Simulation summary

Task: estimate the DFT-HSE06 result for LiPd2Sb in Fm-3m.
Answer: cell volume (16 atoms) 250.2 Å³ and volume per atom 15.64 Å³

Task: estimate the DFT-PBEsol result for MnCo7 in P4/mmm, #123.
Answer: volume of the conventional unit cell 83.28 Å³ and number of formula units Z 1

Q: What does DFT-r2SCAN give for BaPbAl4O8 in Pm, #6?
A: The volume of the conventional unit cell (Z = 2) is 405.4 Å³.

Q: What does PET-OMat-S (machine-learned potential) give for Zr5Se4 in I4/m, #87?
A: The cell volume V is 401.1 Å³ and the number of formula units Z is 2.

Q: What does DFT-r2SCAN give for BaCuIrS3 in Cmcm, #63?
A: The volume of the unit cell is 471.8 Å³, the number of formula units Z is 4 and the volume per atom is 19.66 Å³.

Task: estimate the HISS+SOC result for LaAu2Li2 in I4/mmm.
Answer: cell volume V (10 atoms) 215.1 Å³ and volume per atom 21.51 Å³

Task: estimate the DFT-r2SCAN result for Ti3In2 in R-3m, #166.
Answer: unit cell volume (hexagonal axes, Z = 3) 285.0 Å³

Q: What does DFT (LDA) give for SrFe2ZrO6 in P4/mmm, #123?
A: The unit cell volume (Z = 1) is 98.62 Å³.

Task: estimate the DFT-r2SCAN result for HfOs2Si2 in I4/mmm, #139.
Answer: cell volume V 155.9 Å³, number of atoms in the cell 10 and volume per atom 15.59 Å³

Q: What does PET-OMAD-S+D3(BJ) (machine-learned potential) give for GaSc2Al3N6 in Amm2, #38?
A: The unit-cell volume is 224.0 Å³ and the number of atoms in the cell is 24.

Task: estimate the DFT-r2SCAN result for Y2CoP in Amm2, #38.
Answer: unit cell volume (8 atoms) 164.4 Å³

Q: What does PET-OMat-S (machine-learned potential) give for In4AsSb3 in I-42m?
A: The cell volume V is 554.9 Å³ and the number of atoms in the cell is 16.